{"formula": "SmKS2", "sg": "R-3m", "xc": "DFT (r2SCAN)", "remark": "4f moments left out", "magnetic moment [μB per formula unit]": 0.00}